DFT results

With r2SCAN on a learned potential's paths, we obtain for Y vacancy (Va_Y) diffusion in yttrium orthoscandate (Ibca) (ion charge: 3, path: the easiest) a diffusion barrier along a path using only the mobile ion's own lattice sites of 1.72 eV.